Computed values

Within an optimally tuned hybrid (PBE-based), rhombohedral lanthanum gallium oxide [R-3c, #167] is found to have a tuned short-range Hartree–Fock exchange fraction of 24.3 % and a spatial spread of the Wannier orbital on which the hybrid functional is tuned of 1.37 Å².

Within an optimally tuned hybrid (PBE-based), BGGSe (BaGa2GeSe6) [P1, #1] is found to have a tuned short-range Hartree–Fock exchange fraction of 32.4 % and a spatial spread of the Wannier orbital on which the hybrid functional is tuned of 2.70 Å².

Within an optimally tuned hybrid (PBE-based), KTl3Br4 (potassium thallium bromide) [Pm-3m, #221] is found to have a tuned short-range Hartree–Fock exchange fraction of 43.7 % and a spatial spread of the Wannier orbital on which the hybrid functional is tuned of 3.58 Å².

Within an optimally tuned hybrid (PBE-based), LiNbMoO6 (lithium niobium molybdenum oxide) [P-4, #81] is found to have a tuned short-range Hartree–Fock exchange fraction of 20.4 % and a spatial spread of the Wannier orbital on which the hybrid functional is tuned of 1.15 Å².